r2SCAN, Reuss's bound at 300 K gives Ca₃MgPd₂Ag (Cmcm) a B_R (300 K, r2SCAN) of 47.8 GPa.

r2SCAN, Reuss's bound at 300 K predicts that AgZn₂AlS₄ (I4̄2m) has a B_R (300 K, r2SCAN) of 73.1 GPa.

r2SCAN, Reuss's bound at 300 K predicts that NiSi₂ (Fm3̄m) has a B_R (300 K, r2SCAN) of 154.7 GPa.